BeO2 [Pa-3] / DFT-HSE06 / lowest zone-centre optic mode frequency (negative when imaginary) 353.1 cm⁻¹
TiTa2Mo3 [Cmm2] / DFT-PBEsol / lowest zone-centre optic mode frequency (negative when imaginary) 53.99 cm⁻¹ / electron-phonon coupling constant λ 1.190 / electronic mean free path at T = 300 K 4.028 nm
Sr$_2$ZnAsBi [P2$_1$/m] / DFT-r2SCAN / lowest zone-centre optic mode frequency (negative when imaginary) 35.45 cm⁻¹ / orientation-averaged phonon thermal conductivity at 300 K 1.377 W/mK / directionally averaged lattice thermal conductivity at 300 K without isotope scattering 1.381 W/mK
BeHgCdTe$_3$ [Imm2], with the lattice vectors of BeHgZnTe$_3$ / DFT-r2SCAN / lowest zone-centre optic mode frequency (negative when imaginary) 12.41 cm⁻¹
Na$_3$AgF$_3$Br [Pm$\bar{3}$m] / DFT-PBEsol / lowest zone-centre optic mode frequency (negative when imaginary) -84.67 cm⁻¹ / average high-frequency dielectric constant 2.707 / static refractive index n(0) averaged over directions 1.645 / n$_e$ − n$_o$ 0.000
HfAs$_2$O$_6$F$_2$ [P$\bar{3}$m1], with the lattice vectors of HfP$_2$O$_6$F$_2$ / HSE06+D3 / lowest zone-centre optic mode frequency (negative when imaginary) -124.2 cm⁻¹
NbTiC$_2$ [Pmmn] / DFT-PBEsol / lowest zone-centre optic mode frequency (negative when imaginary) 177.6 cm⁻¹ / electron-phonon coupling constant λ 0.553 / electronic mean free path at T = 300 K 5.954 nm
Pt2Mo-type MoNi$_2$ [Immm], -4.5% (001) biaxial strain / DFT-r2SCAN / lowest zone-centre optic mode frequency (negative when imaginary) 180.7 cm⁻¹
TiPd$_7$ [I4/mmm] / EAM (force field) / lowest zone-centre optic mode frequency (negative when imaginary) 88.75 cm⁻¹
LaNiBi$_2$ [P4/nmm], with the lattice vectors of LaPdBi$_2$ / DFT-PBEsol / lowest zone-centre optic mode frequency (negative when imaginary) -48.10 cm⁻¹
Sr$_2$CuO$_3$ (distrontium cuprate) [Immm], -1% [001] uniaxial strain / DFT-PBEsol / lowest zone-centre optic mode frequency (negative when imaginary) 121.2 cm⁻¹
Ca$_2$LaAgF$_8$ [I4/mmm] / PET-MAD-S 1.6 (machine-learned potential) / lowest zone-centre optic mode frequency (negative when imaginary) 96.81 cm⁻¹